DFT results

According to r2SCAN+rVV10, tetragonal Sn$_{2}$Cd$_{13}$Li$_{2}$Te$_{16}$ (space group P-42m) has a volume of the unit cell (33 atoms) of 1146 Å³ and a volume per atom of 34.73 Å³.
According to MACE-MPA-0+D3(BJ) (machine-learned potential), orthorhombic BiMg$_{2}$SbN$_{4}$ (space group Pmn2$_{1}$) (remark: doubtful: it relaxed to a cell whose proportions differ from the given one's by over 8%) has a unit cell volume of 240.1 Å³, a number of formula units Z of 2 and a volume per atom of 15.01 Å³.
At the r2SCAN meta-GGA level, hcp Hf (space group P6$_{3}$/mmc) shows a cell volume V of 44.69 Å³ and a number of atoms in the cell of 2.
According to DFT (PBE), monoclinic Ge$_{2}$Sn$_{3}$SiN$_{8}$ (space group Cm) has a unit-cell volume of 326.1 Å³ and a number of formula units Z of 2.
According to r2SCAN+rVV10, orthorhombic HgAu$_{2}$C$_{4}$N$_{4}$ (space group C222) has a volume of the conventional unit cell (22 atoms) of 379.9 Å³.
According to PET-OMat-S (machine-learned potential), stannite GaZn$_{2}$CuSe$_{4}$ (space group I-42m) has a unit cell volume (Z = 2) of 369.6 Å³.
At the r2SCAN meta-GGA level, monoclinic Zr$_{2}$Hf$_{2}$N$_{3}$ (space group C2/m) shows a unit cell volume of 189.6 Å³, a number of atoms in the cell of 14 and a volume per atom of 13.54 Å³.
At the DFT (PBE) level, Cd3ZnSe4 (space group P3m1) shows a unit-cell volume of 223.1 Å³ and a number of formula units Z of 1.
According to r2SCAN meta-GGA, orthorhombic TiGeSi (space group Cmcm) has a cell volume V (Z = 4) of 182.9 Å³.
According to DFT (PBEsol), Zn2SeTe (space group I-42d) has a cell volume of 400.0 Å³ and a number of atoms in the cell of 16.
According to r2SCAN+rVV10, (NH4)2PtCl6 (diammonium hexachloroplatinate) (space group Fm-3m) has a unit cell volume of 917.3 Å³ and a number of formula units Z of 4.
According to DFT (PBEsol), triclinic H$_{2}$PbAlO$_{2}$F$_{3}$ (space group P-1) has a volume of the conventional unit cell (18 atoms) of 197.3 Å³ and a volume per atom of 10.96 Å³.
According to r2SCAN+U, hexagonal VGaO$_{3}$ (space group P6$_{3}$/mmc) has a cell volume (10 atoms) of 103.8 Å³ and a volume per atom of 10.38 Å³.
At the vdW-DF-cx level, rhombohedral In$_{2}$NSb (space group R3m) shows a unit cell volume (hexagonal axes, 12 atoms) of 292.9 Å³ and a volume per atom of 24.41 Å³.
At the r2SCAN meta-GGA level, tetragonal Rh$_{2}$VTi$_{3}$ (space group P4/mmm) shows a unit cell volume (6 atoms) of 89.22 Å³.
At the DFT (PBEsol) level, monoclinic VTaO$_{5}$ (space group Pm) shows a unit-cell volume (7 atoms) of 86.33 Å³.
According to r2SCAN meta-GGA, TaAgNi2 (space group I4/mmm) has a unit cell volume (Z = 2) of 109.1 Å³.
At the DFT-LDA level, rock-salt GeC (space group Fm-3m) shows a unit-cell volume (8 atoms) of 79.03 Å³.
According to SevenNet-l3i5 (machine-learned potential), Nb3Co2NiSi3 (space group P3m1) has a unit-cell volume of 137.4 Å³ and a number of atoms in the cell of 9.
According to HSE12, Sn5Ge6C (space group Pm) has a cell volume (12 atoms) of 301.5 Å³.
At the DFT (PBE) level, hexagonal Zn$_{5}$La (space group P6/mmm) shows a volume of the unit cell of 108.5 Å³ and a number of formula units Z of 1.
According to rMS-RPBEl, tetragonal RbNaSe (space group P4/nmm) has a conventional cell volume of 230.5 Å³ and a number of atoms in the cell of 6.
According to r2SCAN meta-GGA, Ba3Ga2ZrO8 (space group P-3m1) has a unit cell volume of 219.8 Å³ and a number of formula units Z of 1.
At the DFT (PBEsol) level, monoclinic GaInN$_{2}$ (space group Cm) shows a unit cell volume of 319.9 Å³ and a number of atoms in the cell of 24.